Calculations on Pd<sub>6</sub>Ag<sub>5</sub>Ga (No. 71) with phonons alone in r2SCAN, at 300 K yield a mean free path of electrons at 300 K of 46.8 nm and a phonon-limited resistivity at 300 K in r2SCAN, with any correction for spin-orbit coupling of 3.49 μΩ cm.